First-principles data

GaNb2Te4 (#14)
functional: r2SCAN+rVV10
EF-referenced center of mass of the occupied Te 5s partial DOS: -11.04 eV
Te 5p electron count per atom (filled states): 4.1
EF-referenced center of mass of the occupied Te 5p partial DOS: -2.73 eV

Yb2Ni12As7 (#174)
functional: r2SCAN meta-GGA
EF-referenced center of mass of the occupied As 4s partial DOS: -12.60 eV
As 4p electron count per atom (filled states): 3.8
EF-referenced center of mass of the occupied As 4p partial DOS: -5.02 eV